First-principles data

* BiRuO5 (space group P21): r²SCAN+rVV10 magnetic moment 0.00 μB per formula unit
* spinel CdCr2O4 (space group Fd-3m): revTPSS (remark: in its own antiferromagnetic order) magnetic moment 0.00 μB per formula unit
* CoAlSi (space group Pnma): r²SCAN magnetic moment 0.21 μB per formula unit
* KAg (space group Pm-3m): r²SCAN+rVV10 magnetic moment 0.00 μB per formula unit
* V3Mo3Au2 (space group R32): r²SCAN-L (remark: another spin order may be lower) magnetic moment 2.14 μB per formula unit
* Cs3KAg2F9 (space group P-3m1): r²SCAN magnetic moment 0.00 μB per formula unit
* Li4BrCl3 (space group R-3): GGA-PBE magnetic moment 0.00 μB per formula unit
* Ag3AsSe3 (space group R3c): r²SCAN+D4 magnetic moment 0.00 μB per formula unit
* KLaV2O7 (space group P4/mmm): r²SCAN magnetic moment 0.00 μB per formula unit
* VMoMnGe (space group F-43m): DFT-LDA (remark: not the ground state) magnetic moment 0.01 μB per formula unit
* Co3C2 (space group P-3m1): r²SCAN (remark: the magnetic order is undecided) magnetic moment 0.00 μB per formula unit
* Cd2SnSe3 (space group R3m): DFT-LDA magnetic moment 0.00 μB per formula unit
* CuF2 (space group Cmce): vdW-DF2 (remark: another spin order may be lower) magnetic moment 1.0 μB per formula unit
* Ge3O4(AsO4) (space group P-4): r²SCAN magnetic moment 0.00 μB per formula unit
* CoPt2ScO6 (space group Imma): r²SCAN+U magnetic moment 0.00 μB per formula unit
* Nb3WCo2Ge3 (space group Amm2): HSE (remark: another spin order may be lower) magnetic moment 2.05 μB per formula unit